Mg15Ti (P-6m2) by r2SCAN -> unit cell volume (16 atoms) 355.0 Å³